| crystal | space group | case | theory | remark | result |
|---|---|---|---|---|---|
| Sr$_3$SeS$_2$ | Immm | electrons | HSE06 with spin–orbit coupling | - | peak relaxation-time-normalized power factor at room temperature 10 ×10¹⁰ W/(m K² s); peak relaxation-time-normalized power factor at 600 K 28 ×10¹⁰ W/(m K² s); peak relaxation-time-normalized power factor at 900 K 49 ×10¹⁰ W/(m K² s) |
| La(H$_2$PO$_2$)$_3$ | P$\bar{1}$ | - | DFT (r2SCAN) | - | distance to the convex hull 48 meV/atom; energy of cohesion 4.43 eV per atom; density 2.84 g/cc |
| Y$_3$InC$_3$ | Pmma | - | DFT (r2SCAN) | - | Y-4d N(E$_F$) per eV per Y atom 0.37; In-5s N(E$_F$) per eV per In atom 0.022; In-5p N(E$_F$) per eV per In atom 0.26; C-2p N(E$_F$) per eV per C atom 0.15 |
| TlTi$_{11}$Ge$_{11}$TaO$_{48}$ | Amm2 | - | DFT (r2SCAN) | - | formation energy per atom -2.47 eV per atom |
| In0.875Ga0.125As/InAs0.3125P0.6875 on In0.625Al0.375As(001) | - | - | HSE06 with spin–orbit coupling | - | CBM of the second layer relative to the first layer 0.314 eV; VBM of the first layer relative to the second layer 0.335 eV; calculated E$_g$(first layer) 0.362 eV; calculated E$_g$(second layer) 1.01 eV |
| Ca$_4$Bi$_4$O$_8$IBr$_3$ | Cm | ε$_{biax}$ = -0.5% in the (010) plane | DFT (r2SCAN) | - | average volume per atom 20.3 A^3/atom |
| ZnSiAs$_2$(101)/AgGaS$_2$(101) heterostructure | - | - | hybrid DFT (HSE06) | this method missed its lab check | VBM of the film relative to the substrate 0.67 eV |
| Y$_5$Mo$_2$O$_{12}$ | Pmn2$_1$ | - | r²SCAN+U | - | root mean square displacement (RMSD) of Y along the crystallographic a axis at 298 K 0.062 Å; b-axis RMS displacement of Y at 298 K 0.064 Å; u$_{rms}$,∥c(Y, 298 K) 0.067 Å; root mean square displacement (RMSD) of Mo along the crystallographic a axis at 298 K 0.055 Å; b-axis RMS displacement of Mo at 298 K 0.058 Å; u$_{rms}$,∥c(Mo, 298 K) 0.068 Å |
| SrAuSn | Pnma | - | DFT (r2SCAN) | - | Fermi-level density of states 0.29 per eV per atom |
| ZrTaAlC | P-6m2 | - | DFT (r2SCAN) | - | reflectance at 450 nm 46 %; reflectance at 550 nm 46 %; reflectance at 633 nm 45 %; reflectance at 650 nm 46 % |
| Cu$_3$Sc$_2$(SeO$_3$)$_6$ | P2$_1$/c | - | r²SCAN+U | - | calculated band gap E$_g$ 1.89 eV |
| VMnFe | P3m1 | - | DFT (r2SCAN) | - | elastic stiffness C11 222 GPa; elastic stiffness C12 70.8 GPa; elastic stiffness C13 58.2 GPa; elastic stiffness C33 232 GPa; elastic stiffness C44 69.9 GPa; elastic stiffness C14 8.3 GPa |